Formula; Space group; Theory; Result
monoclinic calcium magnesium germanide (CaMgGe2); P21/m, monoclinic; r²SCAN; volume of the unit cell (Z = 2) 183.9 Å³
RuPdNi2Ge4; Pm; SevenNet-0 (machine-learned potential); "volume of the unit cell 118.8 Å³; number of atoms in the cell 8"
half-Heusler MgAuSn; F-43m; LDA; volume of the unit cell (12 atoms) 256.4 Å³
orthorhombic magnesium vanadium oxide (Mg2VO3); Immm, orthorhombic; HSE06; "volume of the unit cell 114.0 Å³; number of atoms in the cell 12"
tetragonal SnPbF4; P4/nmm, tetragonal; HSE06; volume of the unit cell (12 atoms) 207.4 Å³
monoclinic Cr2ZnCuBa2F14; C2/c, monoclinic; r2SCAN+U; "volume of the unit cell (80 atoms) 1039 Å³; volume per atom 12.99 Å³"
tetragonal thallium yttrium selenide (TlYSe2); I4/mcm, tetragonal; vdW-DF2; volume of the unit cell (Z = 4) 539.5 Å³
tetragonal NbTaCo6 intermetallic; P4/mmm, tetragonal; PET-OMat-S (machine-learned potential); "volume of the unit cell 96.42 Å³; number of atoms in the cell 8; volume per atom 12.05 Å³"